Calculated properties

According to DFT-r2SCAN, L12 GaFe$_3$ (Pm$\bar{3}$m, #221) ((001)-plane biaxial strain: +2%, cell clamped out of plane) (remark: without LO-TO splitting) has a highest optical phonon frequency at Γ of 289 1/cm.
In the lab, ZnSiN2 (Pna21) shows a refractive index of 2.179 (film, at 676.4 nm, in the basal plane, TE min guided mode, assumed to be n_x). At the DFT-r2SCAN level, orthorhombic zinc silicon nitride (Pna2$_1$, #33) (-0.5% equibiaxial strain in (001)) shows a lowest zone-center optical phonon frequency (negative if imaginary) of 146.1 1/cm, a ⟨ε$_∞$⟩ of 4.785 and a direction-averaged n(0) of 2.188.
According to DFT-r2SCAN, PtVHf$_2$N (P4/mmm, #123) has an ε′(633 nm) of 6.6 and an imaginary permittivity ε″ at 633 nm of 20.
According to DFT-HSE06, BaNb3O7N (Cm) has a theoretical minimum direct energy gap of 2.71 eV and a theoretical energy gap including spin-orbit interaction of 2.70 eV.
At the DFT-r2SCAN level, PdIr$_3$Ca$_2$As$_4$ (P$\bar{4}$m2, #115) shows a reflectance at a wavelength of 450 nm of 38 %, a reflectance at a wavelength of 550 nm of 41 %, a reflectance at a wavelength of 633 nm of 53 % and a reflectance at a wavelength of 650 nm of 56 %.
At the DFT-r2SCAN level, BaSr3Ca2Mo2O12 (R3m) shows a m$_e$* (∥ ab) of 1.0 m_0 and an electron effective mass along [001] of 1.0 m_0.
At the DFT-HSE06 level, CsNbF6 (R-3m) shows a formation energy per atom of -3.30 eV per atom.
At the r2SCAN+rVV10 level, Sn$_2$Sr$_2$As$_2$P (C2/m, #12) shows an arsenic 4p band centre (filled states only, Fermi level at zero) of -2.71 eV, a 3p-projected electron count per P site in the occupied bands of 4.4 and a phosphorus 3p band centre (filled states only, Fermi level at zero) of -2.44 eV.
According to DFT-r2SCAN, a (100)-oriented surface of CrMo$_8$W$_2$ (C2/m, #12) (22.9 Å thick) has an average nearest-neighbor distance of 2.657 Å, a vertical distance between the film's topmost and bottommost nuclei of 21.95 Å and a shortest interatomic contact of 2.570 Å.
According to DFT-r2SCAN, ordered Mg$_{0.5}$Hg$_{0.5}$S (P3m1, #156) has a theoretical density of 5.54 g/cm^3.
At the DFT-HSE06 level, AuNi$_4$ (R$\bar{3}$m, #166) (at p = 4 GPa) (remark: doubtful: the cell isn't fully relaxed) shows a V/N of 12.6 A^3/atom.
At the vdW-DF-cx level, SnSi3O6 (R-3) (remark: doubtful: it includes the strain energy of another functional's geometry) shows an energy relative to the R3 ordering with 46% unlike pairs of 24.97 meV per atom.